Sr2SiO4 (Pnma): theory against experiment

Heat capacity at 300 K: calculated: r²SCAN, quasi-harmonic to first order, at constant pressure, with the electrons' part, if any 131.6 J/(K mol Sr2SiO4) | measured: 143.3 J/(mol K) (heat capacity, orthorhombic, 298 K)
Density: calculated: HSE06 3.95 g/cm³; r²SCAN 3.96 g/cm³ | measured: 4.5 g/cm³ (orthorhombic, 298 K)
Formation energy: calculated: r²SCAN -3.244 eV/atom; HSE06 -3.095 eV/atom | measured: -2270.5 kJ/mol, or -3.3617 eV/atom (formation enthalpy, 298 K); -2305 kJ/mol, or -3.413 eV/atom (formation enthalpy, orthorhombic, 298 K)